| Compound | Space group | System | Theory | Result |
|---|---|---|---|---|
| orthorhombic antiperovskite OSiSr3 | - | O 1s core level | HSE06 | binding energy relative to the valence band maximum 529.01 eV |
| CrAsO4 | Pnma | Cr 2p3/2 core level | HSE06 | binding energy relative to the valence band maximum 573.63 eV |
| ZrMo2O8 | C2/m | Zr 3d5/2 core level | HSE06 | binding energy relative to the valence band maximum 178.09 eV |
| γ-magnesium dihydride | - | Mg 2p3/2 core level | HSE06 | binding energy relative to the valence band maximum 48.20 eV |
| trirutile magnesium antimonate | - | Mg 2p3/2 core level | HSE06 | binding energy relative to the valence band maximum 46.66 eV |
| Ge3SnTe4 | #160 | Sn 3d core level, reference: white tin, in space group 141 | r2SCAN | binding energy relative to the valence band maximum 485.79 eV; XPS binding energy shift 0.89 eV; initial-state contribution to the binding energy shift 0.49 eV; relaxation contribution to the binding energy shift 0.40 eV |
| Ag2MgSnS4 | I-4 | Sn 3d core level, reference: white tin, in space group 141 | r2SCAN | binding energy relative to the valence band maximum 485.89 eV; XPS binding energy shift 0.99 eV; initial-state contribution to the binding energy shift 0.00 eV; relaxation contribution to the binding energy shift 0.99 eV |
| AsGa4P3 | #215 | As 3d5/2 core level | HSE06 | binding energy relative to the valence band maximum 39.85 eV |
| double perovskite tricalcium tungstate | - | W 4f core level, reference: tungsten, in space group 229 | r2SCAN | binding energy relative to the valence band maximum 33.02 eV; XPS binding energy shift 1.62 eV; initial-state contribution to the binding energy shift 0.03 eV; relaxation contribution to the binding energy shift 1.59 eV |
| Bi2HfMgO6 | #14 | O 1s core level, reference: IrO2, in space group 136 | r2SCAN | binding energy relative to the valence band maximum 528.10 eV; XPS binding energy shift -1.90 eV; initial-state contribution to the binding energy shift -2.95 eV; relaxation contribution to the binding energy shift 1.05 eV |
| tribarium tungstate | #225 | Ba 3d core level, reference: barium, in space group 229 | r2SCAN | binding energy relative to the valence band maximum 778.59 eV; XPS binding energy shift -1.91 eV; initial-state contribution to the binding energy shift -3.75 eV; relaxation contribution to the binding energy shift 1.84 eV |
| tetragonal yttrium oxide fluoride | - | Y 3d5/2 core level | HSE06 | binding energy relative to the valence band maximum 153.66 eV |